Simulation summary

silver copper cadmium fluoride (AgCuCd<sub>2</sub>F<sub>8</sub>) (P-1, No. 2)
functional: r2SCAN
ΔE<sub>f</sub>: -2.01 eV/atom

barium magnesium bismuth antimonide (Ba<sub>2</sub>MgBiSb) (Cmc2<sub>1</sub>, No. 36)
functional: r2SCAN + SOC
remark: The undoped crystal's own electrons and holes change the coefficient by 10 μV/K or more up to 10¹⁸ per cm³ at 900 K, and the second set's often at heavier doping and lower temperature too. Those values hang on the gap, and on giving electrons and holes the same relaxation time. r2SCAN usually makes a gap too narrow. HSE06 gives these bands a gap of 0.82 eV
Seebeck coefficient at zero doping and 600 K with 1/τ(E) ∝ DOS(E): -236 μV K⁻¹
Seebeck coefficient at zero doping and 900 K with 1/τ(E) ∝ DOS(E): -202 μV K⁻¹

ZrSnGe<sub>2</sub>O<sub>7</sub> (C2, No. 5)
functional: r2SCAN
energy separation between the two highest valence bands: 1.66 eV

lead magnesium nickel fluoride (PbMgNiF<sub>6</sub>) (P-31c, No. 163)
functional: r2SCAN+U
ΔE<sub>hull</sub>: 22 meV/atom
volumetric mass density: 5.31 g/cm3
SOC-corrected formation energy: -2.849 eV/atom

olivine-type Ca<sub>2</sub>SiS<sub>4</sub>, Al dopant on a Si site (Al<sub>Si</sub>)
functional: r2SCAN with HSE06 band edges
ZPL (e⁻ capture at q = 0): 3.33 eV
Franck–Condon relaxation energy on electron trapping by the 0 charge state: 0.90 eV
mean phonon energy ħω for electron capture at q = 0: 31 meV
Huang–Rhys factor S (lower bound, electron capture, q = 0): 28.8
classical nonradiative multiphonon (NMP) barrier for electron capture in charge state 0: 1.63 eV
E<sub>em</sub> (radiative e⁻ capture, initial charge 0): 2.42 eV

manganese gallium carbide (Mn<sub>6</sub>Ga<sub>2</sub>C) (Fm-3m, No. 225)
functional: r2SCAN, at 300 K with vibrations
r2SCAN volume at room temperature including vibrational effects: 13.23 Å3/atom

Ti6CN2 (P42/mnm)
functional: r2SCAN
ħω_ph at 50% of cumulative ρ(77 K): 26 meV

Mn-Ni-Ir compound Mn<sub>2</sub>NiIr<sub>9</sub> (P4/mmm, No. 123)
functional: r2SCAN
magnetic moment per atom: 0.00 Bohr magnetons per atom

Cu-In-Sn compound CuInSn<sub>2</sub> (R3m, No. 160)
functional: r2SCAN
lightness (L*): 89
redness (a*): 3
b* coordinate in CIELAB colour space: -2
chroma C*: 3

potassium uranium tin oxide (K<sub>2</sub>USnO<sub>6</sub>) (Fm-3m, No. 225), tin-119 Mössbauer spectra
functional: r2SCAN
isomer shift at Sn nuclei (CaSnO<sub>3</sub> or SnO<sub>2</sub> standard): 0.12 mm/s
quadrupole splitting ΔE<sub>Q</sub> of Sn: 0.00 mm/s

lanthanum yttrium scandium sulfide (LaYSc<sub>2</sub>S<sub>4</sub>) (P2/m, No. 10)
functional: r2SCAN
number of 3p electrons per sulfur atom in filled states: 4.7
occupied S 3p band center relative to the Fermi level: -5.31 eV

barium aluminum antimonide (Ba<sub>2</sub>AlSb<sub>2</sub>) (Ibam, No. 72)
functional: r2SCAN+rVV10
imaginary part of the interband dielectric function at 3 eV: 11
imaginary part of the interband dielectric function at 5 eV: 7.5